Simulation summary

At the r2SCAN level, orthorhombic HfCuLiS3 (Cmc2_1) shows a valence-band DOS effective mass of 2.11 m₀, a VB1–VB2 splitting at the VBM of 0.35 eV, a minimum VB1–VB2 splitting over states near the VBM of 0.22 eV and a limited conduction-band density-of-states mass of 0.88 m₀.

According to r2SCAN, tetragonal MoTh3Y2O12 (P4/nbm) has a valence-band DOS effective mass of 5.68 m₀, a VB1–VB2 splitting at the VBM of 0.02 eV, a minimum VB1–VB2 splitting over states near the VBM of 0.00 eV and an energy separation between the VBM and the opposite-spin valence band edge of 0.00 eV.

According to r2SCAN, YCuSeS (P3m1) has a valence-band DOS effective mass of 1.183 m₀ and a VB1–VB2 splitting at the VBM of 0.00 eV.

According to r²SCAN+rVV10, LiAl2SbSe2 (I-4m2) has a valence-band DOS effective mass of 4.017 m₀, a VB1–VB2 splitting at the VBM of 0.85 eV and a larger of the average electron and hole effective masses of 0.52 m₀.